First-principles data

## Hf2CH2 (space group No. 164)
r2SCAN results
net magnetic moment: 0.00 μB/atom

## Sr3Ir (space group No. 63)
r2SCAN results
bulk modulus: 22 GPa

## r-BN (space group R3m), neutral H interstitial, 50-atom cell
OFR2 results
net spin moment of the cell: 1 μB
largest spin moment on one atom: 0.088 μB

## CuHg2AlTe4 (space group No. 82), (102) face
r²SCAN+rVV10 results
surface energy: 0.40 J/m2

## Ru2O2F3 (space group No. 15)
r2SCAN results
nearest neighbours (Ru–O): 1.94 Å
nearest neighbours (Ru–F): 2.01 Å

## La3ThSi8 (space group No. 191)
r2SCAN results
phonon-limited resistivity at 300 K along the best direction in r2SCAN: 27.13 μΩ cm
ratio of the highest to the lowest resistivity by direction in r2SCAN: 2.49
phonon-limited resistivity at 77 K by Ziman's formula in r2SCAN: 4.80 μΩ cm
rise of the phonon-limited resistivity with temperature at 300 K in r2SCAN: 0.380 % per K
Drude lifetime of the electrons at 300 K in r2SCAN: 5.2 fs
plasma energy in r2SCAN: 5.29 eV

## NbS4 (space group C2/c)
r²SCAN and r²SCAN+rVV10 results
highest polar longitudinal frequency: 535 cm-1

## Ca3PCl3 (space group No. 221)
r²SCAN+rVV10 results
field gradient Vzz (Ca): -5.06 ×10²¹ V/m²
field gradient's asymmetry (Ca): 0.00
quadrupole coupling size (Ca): 5.00 MHz
highest NQR line (Ca): 1.07 MHz
field gradient Vzz (P): 0.00 ×10²¹ V/m²
field gradient Vzz (Cl): -4.82 ×10²¹ V/m²

## C13H19NO2 (space group Cc)
r²SCAN+rVV10 results
mean electron effective mass: 3.90 m_e

## Hf2RhAl3 (space group No. 166), (01-12) face, terminated by a half layer of Al, with Hf beneath
r2SCAN results
tensile surface stress averaged over directions: 2.2 N/m

## β-Ga2O3 (space group C2/m), La on Ga's site, site 4i at 0.34 0 0.19, in the growth that favours it most
r²SCAN with HSE06 band edges results
formation energy with Fermi level in mid gap: 2.46 eV

## CuSbS (space group Pnma)
the RPA on formation and cohesion (on r²SCAN's orbitals) results
cohesive energy by the RPA: 3.12 eV per atom
formation energy by the RPA: -0.207 eV per atom